compound & space group & case & method & result \\
\hline
PtSr$_{2}$Ba$_{2}$ & C2/m & - & r2SCAN+rVV10 & average QTAIM atomic volume of Ba 47.3 Å^3; average QTAIM atomic volume of Sr 50.8 Å^3; average QTAIM atomic volume of Pt 50.2 Å^3 \\
InMnRh$_{2}$ & Fm-3m & - & r²SCAN & small-sphere absorption in water over the 400–700 nm range 16 μm²/μm³; small-sphere absorption in water over the 700–1350 nm range 5.2 μm²/μm³ \\
Tl5PS4F2 & Amm2 & - & r2SCAN+SOC & r2SCAN+SOC band gap 1.74 eV \\
NiTi$_{3}$ & Pm-3n & - & r²SCAN & small-sphere absorption in water over the 400–700 nm range 16 μm²/μm³; small-sphere absorption in water over the 700–1350 nm range 3.4 μm²/μm³ \\
Cr$_{2}$La$_{3}$N$_{6}$ & I4/mmm & double counting: following, bands: r2scan, kelvin: 600 & r2SCAN+DMFT at 600 K, paramagnetic & calculated paramagnetic-phase band gap from dynamical mean-field theory 0.0 eV; m*/m$_{DFT}$ from DMFT 1.50; linear specific-heat coefficient γ (DMFT, per f.u.) 26.7 mJ/(mol K²); DMFT long-time local moment along one axis in the paramagnetic state, maximum over sites 0.70 Bohr magnetons; largest equal-time local moment along one axis in DMFT 1.94 Bohr magnetons \\
Mn2Fe7Si3 & P21/m & - & r²SCAN & calculated E$_{gap}$ 0.00 eV \\
Al$_{4}$PtRu & R-3m & (11-20) surface plane, 4.1 Å film & AM05 & density of states N(E) averaged over approximately E$_{F}$ ± 0.2 eV 0.636 states/eV per atom \\
LiYZnP2 & P3m1 & - & HSE & calculated E$_{gap}$ 1.07 eV \\
Sn$_{2}$Pb$_{2}$SeTe$_{3}$ & R3m & - & MACE-MPA-0 (machine-learned potential) & lowest ω$_{opt}$(Γ) (< 0 if imaginary) 28.96 cm^-1 \\
TbCo4B4 & P42/nmc & - & r²SCAN & mean net atomic charge of Tb from Bader analysis 1.66 e; mean net atomic charge of Co from Bader analysis 0.02 e; mean net atomic charge of B from Bader analysis -0.43 e \\
GaRu$_{4}$Sc$_{3}$ & P4/mmm & - & r²SCAN & E$_{f}$ -0.51 eV per atom \\
ScZrCoZn & P4mm & - & PET-OMat-S (machine-learned potential) & lowest ω$_{opt}$(Γ) (< 0 if imaginary) 121.7 cm^-1 \\